## AgEuFSe in P4/nmm, No. 129
LDA (VWN) results
total magnetic moment: 6.95 μB per formula unit

## AsTeZr in Immm, No. 71
r2SCAN+rVV10 results
total magnetic moment: 0.00 μB per formula unit

## Bi₃Y₅ in I4/mmm, No. 139
r2SCAN+rVV10 results
remark: the magnetic order is undecided
total magnetic moment: 0.95 μB per formula unit

## B₂BeO₄ in P3₁, No. 144
hybrid DFT (HSE06) results
total magnetic moment: 0.00 μB per formula unit

## Fe₂Ni₇ in P3̄1m, No. 162
DFT (r2SCAN) results
total magnetic moment: 3.28 μB per formula unit

## As₂Co₂Mg in Fmmm, No. 69
hybrid DFT (HSE06) results
remark: another spin order may be lower
total magnetic moment: 1.60 μB per formula unit

## CNTh₂ in R3̄m, No. 166
DFT (r2SCAN) results
total magnetic moment: 0.00 μB per formula unit

## Se₃TeVZr in P3m1, No. 156
HSE12 results
remark: another spin order may be lower
total magnetic moment: 1.33 μB per formula unit

## NbAlB4 in P6/mmm
DFT (r2SCAN) results
total magnetic moment: 0.00 μB per formula unit

## Bi₃O₈Ta in Pc, No. 7
r2SCAN+rVV10 results
total magnetic moment: 0.00 μB per formula unit